Simulation summary

[DFT-r2SCAN] B3Ca4KO9 [Ama2, No. 40]: maximum longitudinal piezoelectric coefficient e33* = 0.29 C/m², maximum longitudinal piezoelectric coefficient d33* = 2.7 pC/N, highest piezoelectric d constant for shear deformation = 6.4 pC/N, absolute value of the hydrostatic piezoelectric charge coefficient = 0.6 pC/N, largest longitudinal piezoelectric voltage constant = 16.5 mV m/N, maximum thickness-mode electromechanical coupling coefficient k_t² = 0.3 %
[DFT-r2SCAN] B6Ba2O12Sr [R-3c, No. 167], temperature: 300 K: heat capacity at constant volume (Cv) = 1.90 MJ/(m³ K)
[DFT-PBEsol] MnP-type palladium monosilicide [Pnma, No. 62], ε_biax = -2% in the (001) plane: N(E) within ~0.2 eV of EF = 0.278 states/eV per atom, strain energy = 8.566 meV/atom, mean in-plane stress (negative in compression) = -4.752 GPa
[DFT-r2SCAN] Au2F8Mg [P21/c, No. 14], (010) face, F-terminated, with AuF2 (out of AuF3), F (out of AuF3) and Mg beneath, from the bulk band edges: E_vac − E_CBM = 6.3 eV
[r²SCAN with spin–orbit coupling] As2BaSr2 [P-3m1, No. 164], positive charge carriers (holes): maximum power factor divided by relaxation time at 300 K = 29 ×10¹⁰ W/(m K² s), maximum power factor divided by relaxation time at 600 K = 33 ×10¹⁰ W/(m K² s), maximum power factor divided by relaxation time at 900 K = 33 ×10¹⁰ W/(m K² s)
[r²SCAN+rVV10] amorphous La66Ba34 oxide (remark: a learned potential made the glass; this method failed its lab check; its conductivities tend to be low): thermal conductivity at 300 K from Allen-Feldman theory = 0.607 W/mK, α(300 K) = 0.328 mm²/s
[r²SCAN+rVV10] Mn3Te8 [R-3, No. 148]: bare plasma frequency ωpl = 2.18 eV, √⟨v_F²⟩ = 3.66 ×10⁵ m/s, ρ·λ = 41.5 ×10⁻¹⁶ Ω m², ωp,min = 2.16 eV, maximum Drude plasma frequency = 2.18 eV, ρλ along the most favorable axis = 41.3 ×10⁻¹⁶ Ω m²
[r²SCAN+rVV10 shifted to the HSE06 gap] Tl4SiS4 [Cc]: calculated absorption edge offset above Eg = 0.28 eV, lowest photon energy with direct absorption coefficient α_dir ≥ 10 μm⁻¹ = 2.98 eV, direct optical absorption coefficient α at λ = 589 nm = 0.00 per μm, ideal solar cell efficiency η (thickness L = 0.5 μm, direct absorption) = 7.6 %
[r²SCAN+rVV10] tetragonal WSi2 (101)/cubic ScNiSb (110) stack: minimum interfacial distance = 2.24 angstrom, interface dipole = 1.36 eV
[DFT-PBEsol] CMgTi3 [Pm-3m, No. 221]: mean atomic volume = 15 Å3/atom
[DFT-HSE06] AgCuTe3Ti [C2/m, No. 12]: calculated minimum vertical gap between the valence and conduction bands = 0.71 eV, calculated E_gap with SO coupling = 0.45 eV, calculated spin-orbit-corrected direct band-gap energy = 0.63 eV
[r²SCAN+rVV10] Ge6Se8Sn [R-3, No. 148]: energy above the convex hull = 85 meV/atom, cohesive energy of the solid = 3.50 eV/atom, mass per unit volume = 5.07 g cm⁻³, formation energy E_f calculated with spin–orbit coupling (SOC) = -0.198 eV/atom
[DFT-r2SCAN] Li2TlBi3S6 [C2/m]: calculated energy band gap = 0.6 eV
[r²SCAN shifted to the HSE06 gap] Ca3MnN3 [Cmcm, No. 63]: n(0) = 2.58, high-frequency relative permittivity = 6.66, n(589 nm) = 3.04, optical birefringence (λ → ∞) = 0.153, optical anisotropy Δn (589 nm) = 0.523, lowest photon energy with direct absorption coefficient α_dir ≥ 1 μm⁻¹ = 1.97 eV
[r²SCAN+rVV10] HgCdTe2 [P-4m2]: B0 = 43 GPa
[DFT-r2SCAN] Au2SnZn [P21/m, No. 11]: zz component of the Zn electric-field-gradient tensor in its principal axis system = -2.64 ×10²¹ V/m², asymmetry parameter of the electric field gradient at Zn = 0.39, magnitude of e²qQ/h at the Zn site = 7.80 MHz, max. NQR freq. (Zn) = 2.27 MHz, zz component of the Sn electric-field-gradient tensor in its principal axis system = -6.99 ×10²¹ V/m², asymmetry parameter of the electric field gradient at Sn = 0.21
[r²SCAN+U] F2I4Rb2U [C2/m, No. 12]: m*h,b = 1.4 m0, hole eff. mass (29° from ab-plane normal) = 2.8 m0, hole effective mass mh* at 3° to the [10−1] axis = 5.8 m0
[r²SCAN+rVV10] B2Se6Sr3 [C2/c, No. 15]: F_vib including zero-point energy at 50 K = 38 meV/atom, F_vib including zero-point energy at 100 K = 33 meV/atom, F_vib including zero-point energy at 200 K = 11 meV/atom, F_vib including zero-point energy at 298 K = -21 meV/atom, F_vib including zero-point energy at 600 K = -160 meV/atom, F_vib including zero-point energy at 1000 K = -401 meV/atom
[DFT-r2SCAN] Fe2GaLa [Pmma, No. 51]: occupation n_5d per La atom = 2.3, centre of gravity of the occupied La 5d states with respect to the Fermi energy = -2.18 eV, occupation n_4f per La atom = 0.2, centre of gravity of the occupied La 4f states with respect to the Fermi energy = -1.39 eV, occupation n_3d per Fe atom = 6.7, centre of gravity of the occupied Fe 3d states with respect to the Fermi energy = -2.39 eV
[DFT-r2SCAN] C15 Mn2Tb: DOS(EF) = 0.71 per eV per atom
[DFT-r2SCAN] LuNi2O4 [Fd-3m, No. 227]: saturation magnetization = 0.45 T, spin polarization of the density of states at the Fermi level = 100 %
[DFT-r2SCAN] C2IrU2 [I4/mmm, No. 139]: R at λ = 450 nm = 51 %, R at λ = 550 nm = 49 %, R at λ = 633 nm = 53 %, R at λ = 650 nm = 54 %
[r²SCAN+rVV10] CuC2S2O6F6 (copper(II) trifluoromethanesulfonate) [P-1, No. 2]: mean local plus induced spin moment per Cu atom = 1 Bohr magnetons
[DFT-HSE06] cubic double perovskite strontium aluminum tantalate: calculated minimum vertical gap between the valence and conduction bands = 5.23 eV
[DFT-HSE06] FrO4TaTl2 [I-42m, No. 121]: mass per unit volume = 7.726 g cm⁻³, mean NN distance = 2.264 angstrom, lattice parameter along the a axis = 6.705 angstrom, unit-cell edge length c = 8.383 angstrom, ⟨dNN⟩ (Tl site, 4-fold coordination) = 2.722 angstrom
[DFT-r2SCAN] PbFCl-type FNdSe: zz component of the Se electric-field-gradient tensor in its principal axis system = -4.54 ×10²¹ V/m², asymmetry parameter of the electric field gradient at Se = 0.00, zz component of the F electric-field-gradient tensor in its principal axis system = 0.46 ×10²¹ V/m², asymmetry parameter of the electric field gradient at F = 0.00
[DFT-r2SCAN] SnTiZn [Amm2, No. 38]: Re(ε) at 633 nm = 3.6, imaginary permittivity ε″ at 633 nm = 23
[DFT-HSE06] Cd3HgTe4 [P-4m2, No. 115], Te_Cd, Wyckoff 2f, x = 0.5, y = 0.5, z = 0.25: (+2/+1) double donor level above the valence band = 0.26 eV, (+2/+1) double donor level below the conduction band = 0.86 eV, (+1/0) donor level above the valence band = 0.32 eV, (+1/0) donor level below the conduction band = 0.79 eV, (0/-2) transition level above the valence band = 1.10 eV, (0/-2) transition level below the conduction band = 0.01 eV
[r²SCAN+rVV10] Al2SrTe4 [P4/nbm, No. 125]: m* of holes parallel to the (001) plane = 0.57 m0, c-axis hole mass mh,c = 0.78 m0
[DFT-r2SCAN] CaIn2Pd [Cmcm, No. 63]: rms vibrational amplitude of Ca in the a direction at 298 K = 0.111 angstrom, u_rms(Ca) along b at 298 K = 0.100 angstrom, rms displacement of Ca along c at 298 K = 0.120 angstrom, rms vibrational amplitude of Pd in the a direction at 298 K = 0.093 angstrom, u_rms(Pd) along b at 298 K = 0.099 angstrom, rms displacement of Pd along c at 298 K = 0.098 angstrom
[DFT-r2SCAN] PtSi (platinum monosilicide) [R-3m, No. 166]: DOS(EF) = 0.28 per eV per atom
[DFT (LDA)] LiSrAs [P4/nmm] (remark: doubtful): average electron effective mass = 0.17 m0